Task: estimate the r2SCAN with HSE06 band edges result for a Si-for-Al substitution in defect chalcopyrite ZnAl₂Se₄ (site 2c at 0 0.5 0.25, in the growth that favours it most).
Answer: defect formation energy at the valence band maximum (q = +1) -1.17 eV, defect formation energy at the valence band maximum (q = -1) 4.33 eV and defect formation energy at the valence band maximum (q = -2) 8.11 eV

Q: What does r2SCAN with HSE06 band edges give for a F-for-Te substitution in Cu₂HfTe₂S [C2/m] (site 4i at 0.07 0 0.79, in the growth that favours it most)?
A: The defect formation energy at the valence band maximum (q = +1) is 1.54 eV, the defect formation energy at the valence band maximum (q = 0) is 1.92 eV and the defect formation energy at the valence band maximum (q = -1) is 2.96 eV.

Task: estimate the r2SCAN with HSE06 band edges result for an In vacancy in bixbyite In₂O₃ [Ia-3] (site 24d at 0.28 0 0.25, in the growth that favours it most) (remark: further charges may be stable).
Answer: defect formation energy at the valence band maximum (q = +3) 3.41 eV, defect formation energy at the valence band maximum (q = +2) 3.47 eV, defect formation energy at the valence band maximum (q = +1) 4.46 eV, defect formation energy at the valence band maximum (q = 0) 5.68 eV, defect formation energy at the valence band maximum (q = -1) 7.63 eV and defect formation energy at the valence band maximum (q = -2) 9.68 eV

Task: estimate the r2SCAN with HSE06 band edges result for a vanadium-for-Ge substitution in Sr₂Ge₃O₈ [C2/m] (site 4h at 0 0.26 0.5, in the growth that favours it most).
Answer: defect formation energy at the valence band maximum (q = +1) -1.96 eV, defect formation energy at the valence band maximum (q = 0) 0.19 eV and defect formation energy at the valence band maximum (q = -1) 3.90 eV